compound  symmetry  functional  result
TiV₂Ta₃Ge₃  Amm2  optPBE-vdW  unit cell volume (18 atoms) 287.0 Å³; volume per atom 15.94 Å³
Pt4GeSi3  R3m  LDA  cell volume V (hexagonal axes, 24 atoms) 354.5 Å³; volume per atom 14.77 Å³
SrAg2GeS2Se2  C2  HSE06  unit-cell volume 391.5 Å³; number of atoms in the cell 16
Sn₂Mo₂SSe₇  P3m1  LDA  unit cell volume 258.8 Å³; number of formula units Z 1; volume per atom 21.56 Å³
CaPt₂Si₂  I4/mmm  r2SCAN  unit cell volume 174.3 Å³; number of atoms in the cell 10; volume per atom 17.43 Å³
NbMo₃  Pm3̄m  PBEsol  unit-cell volume 64.60 Å³; number of formula units Z 1
rhombohedral B₄C  -  r2SCAN-L  unit-cell volume (hexagonal axes) 332.6 Å³; number of atoms in the cell 45; volume per atom 7.390 Å³
TiAl4  R-3m  EAM (force field)  volume of the conventional unit cell (hexagonal axes, 15 atoms) 255.0 Å³; volume per atom 17.00 Å³
normal spinel MgAl₂O₄  -  vdW-DF2  unit cell volume 559.4 Å³; number of atoms in the cell 56
Cu₂CoSiO₅  C2/m  r2SCAN+U  cell volume V 411.8 Å³; number of atoms in the cell 36
CuInSiS₄  I4̄  r2SCAN  cell volume V (14 atoms) 305.1 Å³
alarsite (AlAsO₄)  -  SevenNet-l3i5+D3(BJ) (machine-learned potential)  volume of the unit cell 246.5 Å³; number of formula units Z 3; volume per atom 13.69 Å³
B2 AuMg  -  PBEsol  unit cell volume 34.52 Å³; number of atoms in the cell 2; volume per atom 17.26 Å³
PbGe₂Se₃  P2₁/m  PBEsol  cell volume V 285.6 Å³; number of atoms in the cell 12; volume per atom 23.80 Å³
LiYSe₂  R3̄m  r2SCAN  unit-cell volume (hexagonal axes, Z = 3) 278.4 Å³; volume per atom 23.20 Å³
Mn2FeAl3  P4/mmm  PBEsol  unit cell volume 72.98 Å³; number of atoms in the cell 6
NbCo₃  Fmmm  PBEsol  volume of the conventional unit cell (Z = 4) 188.0 Å³
cubic SrRuO₃  Pm3̄m  PBEsol  unit cell volume 59.71 Å³; number of atoms in the cell 5
Cd₃HgSeTe₃  Cm  r2SCAN  cell volume 539.8 Å³; number of formula units Z 2
SrMg₂Sn₂  I4/mmm  rev-vdW-DF2  unit cell volume 291.6 Å³; number of atoms in the cell 10; volume per atom 29.16 Å³
Hg₂BeTe₃  Imm2  r2SCAN  cell volume (12 atoms) 366.6 Å³
Na₄O(N₃)₂  Cmce  r2SCAN  unit cell volume 643.3 Å³; number of formula units Z 4
HfSi₅C₃Ge₃  P3m1  MACE-MPA-0 (machine-learned potential)  cell volume V 180.0 Å³; number of atoms in the cell 12; volume per atom 15.00 Å³
InGa2N2Sb  Cm  r2SCAN  conventional cell volume (24 atoms) 458.9 Å³